DFT results

We ran PET-MAD-S 1.6+D3(BJ) (machine-learned potential) on argon [R-3m] (at p = 2 GPa) and found that its H − H_bcc is -14.01 meV/atom.